DFT results

According to PBEsol, SrHgSn [P63mc] (+2% uniaxial strain along [0001], other dimensions held) has a minimum optical phonon frequency ω_min at the Γ point (imaginary modes negative) of 48.16 cm^-1. According to r2SCAN+rVV10, TlCs3Br4 [P2/c] has a 5p orbital population per Cs atom (occupied states) of 6.0, a centre of gravity of the occupied Cs 5p states with respect to the top of the valence band of -6.85 eV, a 6s orbital population per Tl atom (occupied states) of 2.0, a centre of gravity of the occupied Tl 6s states with respect to the top of the valence band of -3.28 eV, a 6p orbital population per Tl atom (occupied states) of 0.8 and a 4p orbital population per Br atom (occupied states) of 5.7. At the r2SCAN level, NaAsS2 [P2_1/c] shows an ε(0) of 8.4. At the MS1 level, Ga2In2Ba [I4/mmm] (at 2 gigapascals) shows a volume per atom of 24.9 Å3/atom. According to r2SCAN, NiMgY4 [F-43m] has a site-projected magnetic moment of Mg of 0.04 μB. According to PBEsol, Na2LaO6I [R-3] (+2% biaxial strain in the (11-20) plane, other dimensions held) has a minimum optical phonon frequency ω_min at the Γ point (imaginary modes negative) of 71.97 cm^-1, a mean high-frequency relative permittivity of 3.734 and a long-wavelength index of refraction (isotropic average) of 1.932. According to r2SCAN+U, Tl2NiF4 [I4/mmm] has an unsigned on-site spin magnetic moment (Ni, w/ SOC) of 1.73 μB. According to r2SCAN+rVV10 with HSE06 band edges, Sc3InN (110) (Pm-3m) deposited on YBO3 (100) (Cmcm) (remark: this method failed a lab check: a barrier's change between two metals on one substrate) has a φBn of 2.27 eV and a φBp of 4.85 eV.